compound; symmetry; case; theory; remark; result
LaNbO4 (110) on a Ba2OTe (001) substrate; -; -; r2SCAN+rVV10; -; "separation work 0.74 J m⁻²; closest atomic contact across the interface 2.64 Å; interface dipole potential -0.46 eV"
Ge_Ga at the TiN(111)/GaN(10-10) interface; -; at a coverage of 3.03 × 10¹⁴ atoms cm⁻²; HSE06; "a nearly equal site gives another shift; a lone dopant may differ; an idealized interface; the same calculation in r2SCAN failed its lab check on Si and Ge"; "electron injection barrier at the contact 0.63 eV; SBH for holes 2.57 eV"
Co7NiSi16; Fm-3m; -; r²SCAN; -; "theoretical density 5.08 g/cc; energy above the convex hull of competing phases -1 meV/atom; cohesive energy of the solid 5.10 eV/atom; density of states at the Fermi level 0.31 per eV per atom"
FeRhPd; #129; -; SCAN+rVV10; -; calculated bandgap 0.00 eV
NiCu3; #221; -; SevenNet-0 (machine-learned potential); -; heat of formation 0.03 eV/atom
RbAuTe; Pmma; electrons; HSE06+SOC; -; "Seebeck coefficient at 900 K and a carrier concentration of 1e+18 cm⁻³ -538 μV/K; Seebeck coefficient at 900 K and a carrier concentration of 1e+19 cm⁻³ -341 μV/K; Seebeck coefficient at 900 K and a carrier concentration of 1e+20 cm⁻³ -157 μV/K"
La9ScAl4S21; #146; -; r²SCAN; -; "theoretical density 4.16 g/cc; cohesive energy of the solid 5.49 eV/atom"
Ag2ZnAl; #25; -; r²SCAN; -; "Ag–Zn nearest-neighbor distance 2.72 Å; Ag–Al nearest-neighbor distance 2.73 Å"
Mg2NbRh4In; P4/mmm; -; r²SCAN; metallic, and in good metals electrons carry most of the heat; "κe (Wiedemann–Franz, 300 K) 64 W m-1 K-1; bulk modulus divided by modulus of rigidity 2.32; vl 5.46 km s⁻¹; speed of sound (transverse waves) 2.86 km s⁻¹; mean sound velocity vm 3.19 km s⁻¹; characteristic Debye temperature Θ 382 K; minimum lattice thermal conductivity κ_min 1.0 W m-1 K-1"
ZrAs2; #62; free holes; r2SCAN+SOC; The undoped crystal's own electrons and holes change the coefficient by 10 μV/K or more up to 10²⁰ per cm³ at 300 K, up to 10²¹ at 600 K and up to 10²¹ at 900 K, and the second set's often at heavier doping and lower temperature too. Those values, of which some even have their sign reversed, hang on the overlap, and on giving electrons and holes the same relaxation time. r2SCAN can close a real gap. HSE06 gives these bands no gap; "Seebeck coefficient at 600 K and a carrier concentration of 1e+18 cm⁻³ -15 μV/K; Seebeck coefficient at 600 K and a carrier concentration of 1e+19 cm⁻³ -15 μV/K; Seebeck coefficient at 600 K and a carrier concentration of 1e+20 cm⁻³ -11 μV/K; Seebeck coefficient at 600 K and a carrier concentration of 1e+21 cm⁻³ 29 μV/K"
La3Au4In4; #71; -; r²SCAN; -; atomic volume 24.7 A^3/atom
Sc2Ru; #139; -; r²SCAN; -; Sc–Ru nearest-neighbor distance 2.74 Å